Be₂Co₃Ge (space group P-3m1)
functional: r²SCAN
magnetic moment: 0.00 μB per formula unit